At the r2SCAN level, intermetallic Hf3Mn2Ga4 (C2/m) shows an energy above the ground-state hull of 48 meV/atom, an E_coh of 4.52 eV/atom, a D(E_F) of 0.45 per eV per atom, a γ_bare of 9.45 mJ/(mol K²), a crystallographic density D_x of 10.06 g/cm³ and an E_form (SOC) of -0.422 eV/atom.
At the r2SCAN level, intermetallic In8Ga6Sn (R-3) shows an E_coh of 2.56 eV/atom, a D(E_F) of 0.45 per eV per atom, a γ_bare of 15.9 mJ/(mol K²), a crystallographic density D_x of 6.75 g/cm³ and an E_form (SOC) of 0.073 eV/atom.
According to r2SCAN, the cobalt nickel gallium nitride Co2NiGaN (P4/mmm) has an energy above the ground-state hull of 189 meV/atom, an E_coh of 4.43 eV/atom, a D(E_F) of 0.42 per eV per atom, a γ_bare of 4.90 mJ/(mol K²) and a crystallographic density D_x of 8.32 g/cm³.
According to r2SCAN, Cr3Ir5 (Cmmm) has an energy above the ground-state hull of 0.0 meV/atom, an E_coh of 6.01 eV/atom, a D(E_F) of 0.65 per eV per atom, a γ_bare of 12.16 mJ/(mol K²), a crystallographic density D_x of 16.9 g/cm³ and an E_form (SOC) of -0.253 eV/atom.
According to r2SCAN, the scandium platinum antimonide Sc2Pt9Sb (P4/mmm) has an energy above the ground-state hull of 37 meV/atom, an E_coh of 5.96 eV/atom, a D(E_F) of 0.50 per eV per atom, a γ_bare of 14.0 mJ/(mol K²), a crystallographic density D_x of 16.99 g/cm³ and an E_form (SOC) of -0.780 eV/atom.
At the r2SCAN level, La3Cu2Au4 (C2/m) shows an energy above the ground-state hull of 0.0 meV/atom, an E_coh of 4.40 eV/atom, a D(E_F) of 0.66 per eV per atom, a γ_bare of 13.95 mJ/(mol K²), a crystallographic density D_x of 10.59 g/cm³ and an E_form (SOC) of -0.726 eV/atom.
At the a learned potential, harmonic, on a structure that the potential relaxed and DFT didn't level, InGd2SbO7 (Imma) shows a MLIP ratio of the top to the bottom of the first phonon gap (1 if gapless) of 1.02, an E_ZP (ML potential) of 63.9 meV/atom and a MLIP vibrational entropy S_vib at 298 K of 229 J/(mol K).
According to r2SCAN, the lithium magnesium cadmium fluoride LiMgCdF6 (P42nm) has an energy above the ground-state hull of 90 meV/atom, an E_coh of 3.80 eV/atom, a D(E_F) of 0.62 per eV per atom, a γ_bare of 13.23 mJ/(mol K²) and a crystallographic density D_x of 4.01 g/cm³.